Calculated properties

* SrGeN2 in I-42d, no. 122: r2SCAN meta-GGA (remark: signs depend on the cell's orientation) ions' part of the Pockels coefficient (r63) -1.83 pm/V, ions' part of the Pockels coefficient (r41) -0.94 pm/V
* NdK2P5O15 in Cc, no. 9: r2SCAN meta-GGA (remark: signs depend on the cell's orientation) ions' part of the Pockels coefficient (r33) 0.69 pm/V, ions' part of the Pockels coefficient (r13) -0.46 pm/V, ions' part of the Pockels coefficient (r62) 0.51 pm/V, ions' part of the Pockels coefficient (r23) 0.37 pm/V, ions' part of the Pockels coefficient (r11) -0.26 pm/V, ions' part of the Pockels coefficient (r51) -0.19 pm/V